Simulation summary

HSEsol run on Lu2S3 (lutetium(III) sulfide) (Pnma, No. 62), +1% uniaxial strain along [001] finished: theoretical band gap = 1.45 eV; vs expt.: unstrained Lu2S3 (corundum, R-3c): band gap 3.18 eV
r2SCAN+rVV10 run on trigonal Te (10-10)/palmierite-type Ba3V2O8 (01-15) finished: work of separation = 0.341 J/m², shortest distance across = 2.84 Å, interface dipole = 0.0285 eV
r2SCAN+rVV10 run on BiIn2Se4 (P4/nnc, No. 126), at 600 K finished: frequency below which heat is carried (50%) = 23 cm-1, frequency below which heat is carried (90%) = 78 cm-1
r2SCAN+rVV10 with HSE06 band edges run on β-BiF3 (100)/monoclinic SrGeO3 (10-1) heterojunction finished: valence offset (film less substrate) = -0.55 eV
DFT (r2SCAN) run on YPt2In(010) (P2_1/m, No. 11), 8.7 Å film finished: mean distance to the nearest neighbour = 2.772 Å, distance between the film's outermost nuclei = 6.649 Å, shortest distance between two atoms = 2.724 Å
EAM (force field) run on Ti5Mo3 (P4/mmm, No. 123) finished: volume = 16.7 Å³ per atom
DFT (r2SCAN) run on MoGa4 (Im-3m, No. 229) (remark: metallic, and in good metals electrons carry most of the heat) finished: bulk over shear modulus = 1.45, longitudinal sound speed = 5.50 km/s, transverse sound speed = 3.30 km/s, mean sound speed = 3.65 km/s, Debye temperature = 401 K, minimum lattice thermal conductivity = 0.92 W/(m K)
DFT (r2SCAN) run on BaPd2F8 (C2/m, No. 12) finished: mean Bader charge (Ba) = 1.79 e, mean Bader charge (Pd) = 1.61 e, mean Bader charge (F) = -0.63 e
r2SCAN with HSE06 band edges run on Ag3NSeO3 (R3c), F on O's site, in equilibrium with the phases into which the crystal would decompose (remark: further charges may be stable) finished: formation energy with Fermi level at valence band top (charge -1) = 1.57 eV
DFT (r2SCAN) run on La3IrIn (Cmmm) finished: field gradient Vzz (In) = 10.6 ×10²¹ V/m², field gradient's asymmetry (In) = 0.71, quadrupole coupling size (In) = 199 MHz, highest NQR line (In) = 31.7 MHz
DFT (r2SCAN) run on FeSi-type ZrSb(201) finished: work function = 4.00 eV
DFT (r2SCAN) run on Ca12Al14O33 (C12A7) (I-4, No. 82) finished: elastic constant (C16) = -2.4 GPa
DFT (r2SCAN) run on double perovskite La2MgZrO6, at 600 K finished: frequency below which heat is carried in 100 nm grains (50%) = 57 cm-1, frequency below which heat is carried in 100 nm grains (90%) = 270 cm-1
MS1 run on Ag4TaNb3O12 (Im-3m, No. 229) finished: electron effective mass = 0.41 electron masses
MS1 run on PtAl5 (I4/mcm), Ir substituting for Pt, 1 in 4 (remark: doubtful) finished: density of states within about 0.4 eV of the Fermi level = 0.265 states/eV per atom
r2SCAN+rVV10 run on Rb3Bi2As (C2/c, No. 15) finished: states at the Fermi level = 0.37 per eV per atom